r2SCAN+rVV10 gives C$_{12}$H$_{14}$O$_{2}$S [P$\bar{1}$] a bulk modulus of 13 GPa. r2SCAN predicts that TaMnNi2 [P4/mmm] has a calculated band gap with spin-orbit coupling of 0.00 eV.